Computed values

Os2NaO6 (space group Fm-3m) / r²SCAN / cell volume 432.0 Å³ / number of atoms in the cell 36